Calculated properties

Calculations on monoclinic MnGaAs2O8 in C2, No. 5 with HSE06 yield a volume of the unit cell of 369.1 Å³ and a number of atoms in the cell of 24. Calculations on orthorhombic GaLiSTe in I2_12_12_1, No. 24 with MS-PBEl yield a volume of the unit cell of 401.7 Å³, a number of atoms in the cell of 16 and a volume per atom of 25.11 Å³. With PBE, we obtain for tetragonal indium(III) arsenide (InAs) in I-4m2, No. 119 a volume of the unit cell (4 atoms) of 93.64 Å³ and a volume per atom of 23.41 Å³. With r2SCAN+rVV10, we obtain for rhombohedral ScTlSe2 in R-3m, No. 166 a volume of the unit cell (hexagonal axes, 12 atoms) of 307.7 Å³ and a volume per atom of 25.64 Å³. Calculations on SrZrO3 in Imma with PBE yield a volume of the unit cell (20 atoms) of 287.4 Å³. With PBEsol, we obtain for orthorhombic Au2CaSi2 in Fmmm, No. 69 a volume of the unit cell of 373.5 Å³ and a number of atoms in the cell of 20. With MACE-MPA-0 (machine-learned potential), we obtain for orthorhombic TiYNO2 in I2_12_12_1, No. 24 a volume of the unit cell (20 atoms) of 237.5 Å³. With r2SCAN, we obtain for orthorhombic ZnHg2Te3 in Imm2, No. 44 a volume of the unit cell (12 atoms) of 396.1 Å³. With PBEsol, we obtain for WC-type vanadium monocarbide a volume of the unit cell of 18.10 Å³ and a number of formula units Z of 1. With r2SCAN, we obtain for BeAl2S4 in I-4 a volume of the unit cell of 268.0 Å³, a number of atoms in the cell of 14 and a volume per atom of 19.14 Å³. Calculations on orthorhombic chlorine (Cl) in Cmce, No. 64 with rev-vdW-DF2 yield a volume of the unit cell of 204.5 Å³ and a number of atoms in the cell of 8. With RPBE, we obtain for filled skutterudite Fe4PrP12 a volume of the unit cell of 487.2 Å³, a number of formula units Z of 2 and a volume per atom of 14.33 Å³. With HSE06, we obtain for cubic Sn3CaSe4 in Pm-3m, No. 221 a volume of the unit cell of 215.9 Å³ and a number of formula units Z of 1. With AM05+U, we obtain for monoclinic CdZn2BeSeTe3 in Pm, No. 6 a volume of the unit cell (8 atoms) of 210.8 Å³. Calculations on MgZn3O4 in R3m with r2SCAN yield a volume of the unit cell (hexagonal axes) of 283.9 Å³, a number of formula units Z of 3 and a volume per atom of 11.83 Å³. With EAM (force field), we obtain for orthorhombic TiW5Ta in Fmm2, No. 42 a volume of the unit cell (28 atoms) of 457.9 Å³. Calculations on monoclinic ordered Cs0.5K0.5BiO2 in C2, No. 5 with r2SCAN yield a volume of the unit cell (16 atoms) of 357.8 Å³. With MACE-MPA-0 (machine-learned potential), we obtain for tetragonal CrTiSr2O6 in P4/mmm, No. 123 a volume of the unit cell (10 atoms) of 120.7 Å³ and a volume per atom of 12.07 Å³. With PBE+D3(BJ), we obtain for monoclinic ordered Hf0.5Zr0.5Cl4 in P2, No. 3 a volume of the unit cell (10 atoms) of 277.4 Å³. With r2SCAN, we obtain for AgNO2 in Imm2 a volume of the unit cell of 107.4 Å³ and a number of atoms in the cell of 8. With r2SCAN, we obtain for monoclinic Ge2SnSSe2 in C2, No. 5 a volume of the unit cell of 291.3 Å³ and a number of formula units Z of 2. With PBE+U, we obtain for rhombohedral VLuB2O6 in R-3, No. 148 a volume of the unit cell (hexagonal axes) of 310.5 Å³ and a number of atoms in the cell of 30. With PBEsol, we obtain for orthorhombic VZnCuO4 in Cmcm, No. 63 a volume of the unit cell (28 atoms) of 303.8 Å³ and a volume per atom of 10.85 Å³. Calculations on ScGa in Pnma with PBEsol yield a volume of the unit cell (8 atoms) of 154.7 Å³.